LDA run on CsKNaSb (P-3m1) finished: volume of the conventional unit cell (Z = 2) = 302.4 Å³
HSE03 run on Ti4RuAg (P4/mmm) finished: unit-cell volume (6 atoms) = 97.21 Å³